Simulation summary

r²SCAN predicts that CuBSeS (I2₁2₁2₁) has a formation energy per atom of -0.3 eV per atom.

PBE predicts that CaZrPd₄P₄ (C2/m) (-0.5% isotropic strain within the (100) plane) has a density of states N(E) averaged over approximately E_F ± 0.2 eV of 0.345 states/eV per atom, an E(ε) − E(0) of 0.390 meV per atom and a mean biaxial stress (tension positive) of -0.697 GPa.

r²SCAN+rVV10 gives Fe(OH)₂Cl·H₂O (P1) an atomisation energy per atom of 3.84 eV per atom.

PBEsol predicts that rock-salt lanthanum monoselenide (Fm3̄m) (+1% isotropic strain within the (001) plane) (remark: without LO-TO splitting) has a maximum zone-center phonon frequency (no LO-TO splitting) of 189 1/cm.